DFT results

compound & symmetry & functional & conventional cell volume [Å³] & number of atoms in the cell & volume per atom [Å³] \\
\hline
KCuPuBr5 & C2/c & r²SCAN+U & 1103 & 32 & 34.47 \\